Calculated properties

## Y₂ScBN₄ (No. 119)
r2SCAN results
volume of the unit cell (Z = 2): 199.4 Å³